## Ti₈PbGe₃ (Imm2)
r2SCAN results
unit cell volume (Z = 2): 394.4 Å³
volume per atom: 16.43 Å³

## Rb2HgO2 (I4/mmm)
MACE-MPA-0 (machine-learned potential) results
unit cell volume: 257.0 Å³
number of formula units Z: 2

## ErP (Fm-3m)
PBEsol results
unit cell volume (Z = 4): 170.1 Å³

## BaAgBi (P-6m2)
r2SCAN results
unit cell volume: 101.8 Å³
number of formula units Z: 1

## Al2PSb (R3m)
r²SCAN+rVV10 results
unit cell volume (hexagonal axes): 589.9 Å³
number of formula units Z: 6
volume per atom: 24.58 Å³

## RbZnLuBr6 (P312)
PBEsol+D3(BJ) results
unit cell volume: 290.9 Å³
number of atoms in the cell: 9
volume per atom: 32.33 Å³

## NbPdSi (P-62m)
PBEsol results
unit cell volume: 133.8 Å³
number of atoms in the cell: 9

## Cr₂RuGe (F-43m)
r2SCAN results
unit cell volume: 216.5 Å³
number of atoms in the cell: 16

## AgPd₂Sn (P4/mmm)
PBEsol results
unit cell volume (Z = 1): 65.46 Å³

## Sc₂InN (R-3m)
SevenNet-0 (machine-learned potential) results
unit cell volume (hexagonal axes): 207.9 Å³
number of atoms in the cell: 12

## B₄N₃P (P3m1)
PET-OMat-S (machine-learned potential) results
unit cell volume: 57.50 Å³
number of atoms in the cell: 8

## BN (P-6m2)
r2SCAN results
unit cell volume: 416.2 Å³
number of formula units Z: 10

## SbB7P8 (P-6m2)
GFN1-xTB (tight binding) results
unit cell volume (16 atoms): 264.3 Å³

## Zn7S2Se3Te2 (R3m)
HSE06 results
unit cell volume (hexagonal axes, Z = 3): 1001 Å³

## monoclinic GaTe (C2/m)
r2SCAN results
unit cell volume (Z = 12): 770.4 Å³

## rhombohedral CdTiO₃
r2SCAN results
unit cell volume (hexagonal axes, Z = 6): 357.5 Å³

## Pb₆HfO₈ (Fm-3m)
SevenNet-0 (machine-learned potential) results
unit cell volume: 1116 Å³
number of atoms in the cell: 60

## CrRh₃ (I4/mmm)
MACE-MPA-0 (machine-learned potential) results
unit cell volume (Z = 2): 110.4 Å³

## TiAlCo₂ (P4/mmm)
PBEsol results
unit cell volume (Z = 1): 47.71 Å³
volume per atom: 11.93 Å³

## Zn₄TaNbO₉ (P3c1)
PBEsol results
unit cell volume (Z = 2): 327.2 Å³
volume per atom: 10.91 Å³

## spinel ZnIn₂O₄ (Fd-3m)
r2SCAN results
unit cell volume (Z = 8): 711.0 Å³

## Ba₂Pd₆Cd (R-3m)
r2SCAN results
unit cell volume (hexagonal axes): 1118 Å³
number of atoms in the cell: 54
volume per atom: 20.71 Å³

## Al₂Sc₃Ga₂N₇ (I4mm)
MACE-MPA-0 (machine-learned potential) results
unit cell volume: 289.3 Å³
number of atoms in the cell: 28
volume per atom: 10.33 Å³

## K₂PbI₄ (Imma)
PBEsol results
unit cell volume: 1163 Å³
number of atoms in the cell: 28

## C10H7N3O (P-1)
r²SCAN+rVV10 results
unit cell volume (42 atoms): 404.9 Å³

## Nb₂S₅ (Fdd2)
r2SCAN results
remark: doubtful: this method may have relaxed the cell to another structure than the given one
unit cell volume (56 atoms): 1862 Å³
volume per atom: 33.26 Å³

## W24Mo7Sb (Fm-3m)
r2SCAN results
unit cell volume (Z = 4): 2042 Å³
volume per atom: 15.95 Å³

## AlSiS₃ (C2/m)
r²SCAN+D3(BJ) results
unit cell volume (Z = 4): 408.1 Å³
volume per atom: 20.40 Å³

## La₆AsP₃Se₂ (C2)
r2SCAN results
unit cell volume (Z = 2): 680.8 Å³

## Mo₃ReS₈ (P-6m2)
PBEsol+D3(BJ)-ATM results
unit cell volume (12 atoms): 196.2 Å³

## CsRb₂Ag₃As₂ (R-3m)
r²SCAN+rVV10 results
unit cell volume (hexagonal axes): 715.9 Å³
number of formula units Z: 3

## MoRu₃RhAl₃ (Amm2)
PBEsol results
unit cell volume (Z = 2): 216.4 Å³